Computed values

r2SCAN predicts that Y$_{4}$GaC$_{2}$Bi in P$\bar{6}$m2, #187 has an Y 4d PDOS per atom integrated over occupied states of 1.9, a Ga 4s PDOS per atom integrated over occupied states of 1.4, a mean energy of the filled gallium 4s states measured from the Fermi level of -5.43 eV, a Ga 4p PDOS per atom integrated over occupied states of 2.2, a mean energy of the filled gallium 4p states measured from the Fermi level of -0.99 eV and a C 2p PDOS per atom integrated over occupied states of 3.4.